Computed values

Calculations on CaLa5S6 (C2/m) with r2SCAN+rVV10 yield an optical reflectivity R at 450 nm of 17 %, an optical reflectivity R at 550 nm of 14 %, an optical reflectivity R at 633 nm of 51 % and an optical reflectivity R at 650 nm of 58 %.